1. BiGa₂As in P-4m2, no. 115: r²SCAN+rVV10 mean Bader charge on gallium atoms 0.52 e, mean Bader charge on bismuth atoms -0.32 e, mean Bader charge on arsenic atoms -0.71 e
2. LaRhCuGaSn in P4/nmm: DFT-r2SCAN mean Bader charge on lanthanum atoms 1.56 e, mean Bader charge on rhodium atoms -1.07 e, mean Bader charge on copper atoms -0.40 e, mean Bader charge on gallium atoms 0.27 e, mean Bader charge on tin atoms -0.37 e
3. Bi₂AgSr in P4/nmm, no. 129: r²SCAN+rVV10 mean Bader charge on strontium atoms 1.36 e, mean Bader charge on silver atoms -0.29 e, mean Bader charge on bismuth atoms -0.53 e
4. VHSe in P21/m: r²SCAN+rVV10 mean Bader charge on vanadium atoms 1.20 e, mean Bader charge on hydrogen atoms -0.55 e, mean Bader charge on selenium atoms -0.65 e
5. CaTi2O4 in I41/a: r²SCAN+U mean Bader charge on calcium atoms 1.57 e, mean Bader charge on titanium atoms 2.04 e, mean Bader charge on oxygen atoms -1.41 e
6. PtPd₅Ni₆ in Immm, no. 71: DFT-r2SCAN mean Bader charge on nickel atoms 0.30 e, mean Bader charge on palladium atoms -0.25 e, mean Bader charge on platinum atoms -0.54 e
7. Zn₈Au₃Y₃ in C2/m, no. 12: DFT-r2SCAN mean Bader charge on yttrium atoms 1.72 e, mean Bader charge on gold atoms -1.35 e, mean Bader charge on zinc atoms -0.14 e
8. InRhHo in P-62m, no. 189: DFT-r2SCAN mean Bader charge on holmium atoms 1.56 e, mean Bader charge on rhodium atoms -1.50 e, mean Bader charge on indium atoms -0.06 e
9. Y3Mg9Rh2 in Immm: DFT-r2SCAN mean Bader charge on yttrium atoms 1.25 e, mean Bader charge on magnesium atoms 0.72 e, mean Bader charge on rhodium atoms -4.70 e
10. Ir₄PrB₄ in P4₂/n, no. 86: DFT-r2SCAN mean Bader charge on praseodymium atoms 1.75 e, mean Bader charge on iridium atoms -0.59 e, mean Bader charge on boron atoms 0.15 e
11. Zn₆AuRh₅ in Immm, no. 71: DFT-r2SCAN mean Bader charge on rhodium atoms -0.48 e, mean Bader charge on gold atoms -0.56 e, mean Bader charge on zinc atoms 0.49 e
12. Au₂AgLa in Fm-3m, no. 225: DFT-r2SCAN mean Bader charge on lanthanum atoms 1.67 e, mean Bader charge on silver atoms -0.07 e, mean Bader charge on gold atoms -0.80 e